[r²SCAN] FeLaGe (space group No. 187): cell volume (Z = 1) = 68.94 Å³, volume per atom = 22.98 Å³
[MACE-MPA-0 (machine-learned potential)] InAu3 (space group No. 221): cell volume (4 atoms) = 75.79 Å³, volume per atom = 18.95 Å³
[PET-OMAD-S (machine-learned potential)] CsSbO2 (space group C2/c): cell volume = 376.9 Å³, number of atoms in the cell = 16
[HISS] MgPt7 (space group No. 225): cell volume (Z = 4) = 478.6 Å³, volume per atom = 14.95 Å³
[MACE-MPA-0 (machine-learned potential)] Cr3Ta3C4 (space group No. 156): cell volume = 220.2 Å³, number of atoms in the cell = 20
[HSEsol] Mo2BC (space group No. 63): cell volume (16 atoms) = 159.8 Å³
[GGA-PBEsol] Cd2Y2RbKAs4 (space group No. 8): cell volume = 527.4 Å³, number of formula units Z = 2, volume per atom = 26.37 Å³
[SevenNet-l3i5+D3(BJ) (machine-learned potential)] AgH4InO4 (space group No. 10): cell volume = 101.4 Å³, number of formula units Z = 1
[HSE] PbPd2Sc2 (space group No. 127): cell volume = 195.2 Å³, number of atoms in the cell = 10
[rigid-ion Morse (force field)] Sc2O3 (space group No. 12): cell volume = 243.7 Å³, number of formula units Z = 4, volume per atom = 12.19 Å³
[r²SCAN+rVV10] IrSe2 (space group Pnma): cell volume = 469.9 Å³, number of atoms in the cell = 24
[SevenNet-0+D3(BJ) (machine-learned potential)] BiSb3Se3Te3 (space group No. 160): cell volume (hexagonal axes, 30 atoms) = 880.0 Å³